Simulation summary

Crystal, Symmetry, Functional, Result
HeAl16, Im-3m, DFT-r2SCAN, unit cell volume (Z = 2) 536.5 Å³
Li2YScSeS3, Pm, DFT-r2SCAN, unit cell volume (Z = 1) 158.9 Å³; volume per atom 19.86 Å³
AsPTe3, C2/m, optB86b-vdW, unit cell volume 540.8 Å³; number of atoms in the cell 20
CrMoN2, P-3m1, SevenNet-l3i5 (machine-learned potential), unit cell volume 37.90 Å³; number of formula units Z 1; volume per atom 9.474 Å³